SrP₅ [P2₁/m] / DFT (r2SCAN) / DOS(E_F): 0.36 per eV per atom
Cs₂Ag₂SeTe [P6̄m2] / hybrid DFT (HSE06) / theoretical minimum direct band gap: 0.833 eV / hole effective mass m_h* harmonically averaged over directions: 0.238 m₀
Fd-3m Y2Ti2O7(110) on Pmc21 ScAlN2(110) [wurtzite (10-10)] / r²SCAN+rVV10 / separation work: 1.58 J/m² / shortest nearest-neighbor distance across the interface: 1.81 Å / interfacial dipole energy: 0.12 eV
cesium hexachlorogermanate (Cs₂GeCl₆) [Fm3̄m], Clᵢ / hybrid DFT (HSE06) / charge-state transition level (+/-) referenced to the VBM: 2.14 eV / charge-state transition level (+/-) under the CBM: 1.33 eV
Ti3Pt [Pm-3n] / DFT (r2SCAN) / ρ_calc: 8.82 g/cm³ / energy relative to competing phases: -117 meV per atom / energy of cohesion: 5.63 eV/atom / DOS at E_F: 0.71 per eV per atom
Cs2Al2Sb2S [C2/m] / PET-OMAD-S (machine-learned potential) / atomic volume: 32.8 Å³/atom
BaFe2As2 [I4/mmm], (001) surface / DFT (r2SCAN) / γ_surf: 0.67 J/m²
NiPtS2 [Pmna], temperature: 300 / Boltzmann equation in r²SCAN / lattice thermal conductivity (κ_xx + κ_yy + κ_zz)/3 at 300 K in r2SCAN: 36.1 W/(m K) / worst-direction phonon thermal conductivity k_ph at 300 K (Boltzmann transport, r2SCAN): 32.52 W/(m K) / κ_L,max/κ_L,min at 300 K (r2SCAN, BTE): 1.24 / average phonon linewidth-to-frequency ratio at 300 K from the Boltzmann transport equation with r2SCAN: 0.37 % / r2SCAN BTE coherent share of κ_lat at 300 K: 0.25 %
rock-salt cadmium oxide, conduction electrons / HSE06 with spin–orbit coupling / Seebeck coefficient α for a doping density of 1e+18/cm³ at 600 K: -355 μV K⁻¹ / Seebeck coefficient α for a doping density of 1e+19/cm³ at 600 K: -171 μV K⁻¹ / Seebeck coefficient α for a doping density of 1e+20/cm³ at 600 K: -51 μV K⁻¹
Sc₂MnZn₃ [P6₃/mmc] / DFT (r2SCAN) / mean Sc Bader volume: 12.6 Å3 / mean Mn Bader volume: 18.3 Å3 / mean Zn Bader volume: 19.2 Å3
Y₂IrAs [Amm2] / DFT (r2SCAN) / 4p-projected electron count per As site in the occupied bands: 3.9 / occupied As 4p band center relative to the Fermi level: -3.05 eV
Au₂In₂Se₃S [C2] / r²SCAN+rVV10 shifted to the HSE06 gap / refractive index at 589 nm in a direction 8° from the a axis: 3.09 / refractive index n along [010] at λ = 589 nm: 3.13 / principal refractive index at 589 nm (axis nearly normal to the ab plane): 3.33
Al₃Co₂ [P3̄m1] / hybrid DFT (HSE06) / lowest q = 0 optical phonon frequency ν_opt (minus sign if imaginary): 215.3 1/cm
cubic Y₃Al₅O₁₂(110)/tetragonal AlInAs₂(112) [zincblende (110)] junction / r²SCAN+rVV10 with HSE06 band edges / barrier height for holes going from Y₃Al₅O₁₂ to AlInAs₂: -3.55 eV / barrier height for electrons going from AlInAs₂ to Y₃Al₅O₁₂: 1.30 eV
Nb₃HfO₈ [Pmmm], uniaxial strain ∥ [100]: +1% / vdW-DF-cx / theoretical band gap: 0.00 eV
MgRh₂Si [P4/mmm] / DFT (r2SCAN) / optical absorption per unit volume of a small spherical particle in water between 400 and 700 nm: 18 μm²/μm³ / optical absorption per unit volume of a small spherical particle in water between 700 and 1350 nm: 5.9 μm²/μm³
MgInSb [Pnma] / hybrid DFT (HSE06) / theoretical band gap: 0.33 eV
AcNpTiO₆ [P312] / hybrid DFT (HSE06) / theoretical band gap: 2.94 eV
HoFe4Al8 [I4/mmm], (111) surface / DFT (r2SCAN) / γ_surf: 1.81 J/m²
Au₃Sn₅Sb [P2/m] / DFT (r2SCAN) / mean Au Bader volume: 26.1 Å3 / mean Sn Bader volume: 24.9 Å3 / mean Sb Bader volume: 27.4 Å3
La₂Mn₂Ge₂N [C2/m] / DFT (r2SCAN) / K_0: 82 GPa
Ba₅Ca₄Mg₂ [Pbam] / DFT (r2SCAN) / nearest-neighbour bond length d(Ca–Mg): 3.53 Å / nearest-neighbour bond length d(Ba–Mg): 3.74 Å / nearest-neighbour bond length d(Ba–Ca): 4.19 Å
molybdenum phosphide (MoP) [P6̄m2] / DFT (r2SCAN) / E_f: -0.70 eV/atom
2H-MoS2 [P63/mmc], N on S's site next to O on S's site / hybrid DFT (HSE06) (remark: N_S–O_S(0) has its parts in two layers) / association energy (Fermi energy at the valence band edge, energy released on pairing): 0.00 eV / association energy (neutral defects, energy released on pairing): 0.00 eV
MnSbS₂ [R3̄m] / DFT (r2SCAN) / ε_2^inter(0.5 eV): 51 / ε_2^inter(0.75 eV): 25 / ε_2^inter(1 eV): 12 / ε_2^inter(1.25 eV): 11 / ε_2^inter(1.5 eV): 13 / ε_2^inter(2 eV): 10
double perovskite Ca₂FeOsO₆ / r²SCAN+U / avg. on-site spring constant k of Ca: 125 N/m / avg. on-site spring constant k of Fe: 202 N/m / avg. on-site spring constant k of Os: 604 N/m / avg. on-site spring constant k of O: 196 N/m
Mn₅Co₆Sb [Immm] / DFT (r2SCAN) / DOS at E_F with SOC: 0.58 per eV per atom
W4Mo [Fmmm], +1.6% uniaxial strain along [010] / DFT (r2SCAN) / lowest q = 0 optical phonon frequency ν_opt (minus sign if imaginary): 82.17 1/cm
Sc₃RhAl₃Ge₂ [P6̄2m] / DFT (r2SCAN) / ħω_p: 2.72 eV / √⟨v_F²⟩: 4.07 ×10⁵ m/s / bulk resistivity × electron mean free path: 28.3 ×10⁻¹⁶ Ω m² / lowest plasma frequency ω_p: 2.65 eV / largest principal value of ω_p: 2.85 eV / ρλ product along the best axis: 23.1 ×10⁻¹⁶ Ω m²
tetragonal ZrAl₃(001) on top of β-ThCl₄(001) / r²SCAN+rVV10 / shortest nearest-neighbor distance across the interface: 2.68 Å / interfacial dipole energy: 0.24 eV
BaCa₂Al₉ [R3̄m] / DFT (r2SCAN) / 450 nm reflectance: 65 % / 550 nm reflectance: 64 % / 633 nm reflectance: 68 % / 650 nm reflectance: 69 %
Mn₂FeRuO₆ [Ibca] / r²SCAN+U / total magnetic moment per atom: 0.20 μB/atom